Computed values

Ti<sub>3</sub>MgN<sub>4</sub> [Cmmm, No. 65]; DFT-r2SCAN; cell volume V (16 atoms) 153.6 Å³
bcc Fe; rVV10; cell volume V 22.89 Å³; number of atoms in the cell 2